Simulation summary

1. PtAg2Zn (P4/mmm): r²SCAN total DOS at the Fermi energy calculated with SOC 0.24 per eV per atom
2. TiVW (P3m1): r²SCAN total DOS at the Fermi energy calculated with SOC 0.90 per eV per atom, E_coh with spin-orbit coupling 5.63 eV atom⁻¹
3. Hf4Ni2S (C2/m, monoclinic): r²SCAN total DOS at the Fermi energy calculated with SOC 0.56 per eV per atom, E_coh with spin-orbit coupling 5.89 eV atom⁻¹
4. Au6Ba2BiSi (R-3m, rhombohedral): r²SCAN total DOS at the Fermi energy calculated with SOC 0.26 per eV per atom
5. La3Sn2 (P4/mbm, tetragonal): r²SCAN total DOS at the Fermi energy calculated with SOC 0.47 per eV per atom
6. La2N4Pa (Pbam, orthorhombic): r²SCAN total DOS at the Fermi energy calculated with SOC 0.24 per eV per atom
7. Bi2FeSc3Zr3 (P-62m, hexagonal): r²SCAN total DOS at the Fermi energy calculated with SOC 0.54 per eV per atom
8. ordered Ba0.5Ca0.5Au5 (Pmmm, orthorhombic): r²SCAN total DOS at the Fermi energy calculated with SOC 0.36 per eV per atom